Simulation summary

According to LDA, defect chalcopyrite CoGa2S4 has a conventional cell volume (Z = 2) of 267.7 Å³.
According to PBEsol, Ba2SnPbO6 (space group P4/mmm, #123) has a volume of the conventional unit cell (10 atoms) of 148.5 Å³.
At the r2SCAN level, Pt2Al3 (space group P-3m1) shows a cell volume V (Z = 1) of 79.69 Å³ and a volume per atom of 15.94 Å³.
At the SevenNet-l3i5 (machine-learned potential) level, NbNi3 (space group P6_3/mmc, #194) shows a volume of the conventional unit cell of 98.89 Å³ and a number of atoms in the cell of 8.
According to r2SCAN, K2SnNbO6 (space group Fm-3m, #225) has a volume of the unit cell (Z = 4) of 528.1 Å³.
According to PBE, AlGa3P2As2 (space group R3m, #160) has a volume of the conventional unit cell (hexagonal axes) of 533.6 Å³, a number of formula units Z of 3 and a volume per atom of 22.23 Å³.
According to WC, ZnSnSb2 (space group I-42d) has a cell volume (Z = 4) of 494.5 Å³.
At the r2SCAN level, TiW3 (space group Cmcm, #63) shows a unit cell volume of 252.8 Å³ and a number of atoms in the cell of 16.
At the LDA level, 3R graphite (C) shows a volume of the conventional unit cell (hexagonal axes, 6 atoms) of 51.86 Å³ and a volume per atom of 8.644 Å³.
According to PBEsol, CsBaAs (space group P-62m, #189) has a volume of the conventional unit cell of 341.8 Å³, a number of atoms in the cell of 9 and a volume per atom of 37.98 Å³.
According to r2SCAN, SbGaH6 (space group Fm-3m) has a volume of the unit cell (32 atoms) of 415.8 Å³.
According to PET-OMAD-S (machine-learned potential), TaAu (space group P4/nmm, #129) has a conventional cell volume (4 atoms) of 68.67 Å³.
According to r2SCAN+D3(BJ), CdZn5STe5 (space group P3m1, #156) has a unit cell volume (12 atoms) of 330.7 Å³.
According to HSE06, TlIn2F7 (space group Cmmm, #65) has a cell volume of 311.2 Å³ and a number of formula units Z of 2.
At the PET-MAD-S 1.6 (machine-learned potential) level, SnCSi (space group Cm, #8) shows a unit cell volume (12 atoms) of 214.2 Å³ and a volume per atom of 17.85 Å³.
According to rev-vdW-DF2, Sn8S3Se3Te2 (space group Pm) has a unit cell volume of 446.3 Å³ and a number of formula units Z of 1.